Task: estimate the r2SCAN+rVV10 result for amorphous Si51Ta31Hf18 oxide (remark: a learned potential made the glass).
Answer: vibrational entropy at 300 K 2.14 k_B per atom and zero-point energy 86.8 meV/atom

Task: estimate the r2SCAN+rVV10 result for amorphous Ge48Te29Se23 (remark: a learned potential made the glass).
Answer: vibrational entropy at 300 K 5.23 k_B per atom and zero-point energy 22.9 meV/atom